Computed values

SrPbCl4 (I41/amd) | r2SCAN+rVV10 | electron DOS mass mde: 3.9 m₀ | electron effective density of states (Nc) at 300 K: 1.9e+20 cm^-3 | spacing of the two lowest CBs: 0.59 eV | hole effective mass: 1.8 m₀ | m*_DOS,h: 4.3 m₀ | effective density of states at the valence band edge at 300 K: 2.3e+20 cm^-3
anhydrous magnesium perchlorate (Mg(ClO4)2) (#14) | r2SCAN | electron DOS mass mde: 0.69 m₀ | electron effective density of states (Nc) at 300 K: 1.4e+19 cm^-3 | spacing of the two lowest CBs: 1.16 eV | hole effective mass: 6.9 m₀ | m*_DOS,h: 9.0 m₀ | effective density of states at the valence band edge at 300 K: 6.7e+20 cm^-3